First-principles data

At the r²SCAN level, Os-189 Moessbauer spectrometry of La$_{2}$OsO$_{5}$ (I4/m, No. 87) shows an isomer shift against a source of ¹⁸⁹Ir (Os) of -1.37 mm/s.
At the r²SCAN+U level, RbMoF$_{6}$ (Immm, No. 71) shows an electron density of states mass of 15 m_e, an effective density of conduction states at 300 K of 1.5e+21 per cm³, a distance to the next conduction band of its spin of 0.00 eV, a distance to the conduction bottom of the other spin of 0.53 eV, a hole density of states mass of 18 m_e and an effective density of valence states at 300 K of 2e+21 per cm³.
At the r²SCAN level, TaCo3Ru4 (Im-3m) (no spin) shows a density of 12.23 g/cm³, a cohesive energy of 5.58 eV/atom and a states at Fermi level of 2.131 per eV per atom.
According to r²SCAN, Sc$_{3}$PS$_{2}$ (Immm, No. 71) has a formation energy of -2.02 eV/atom.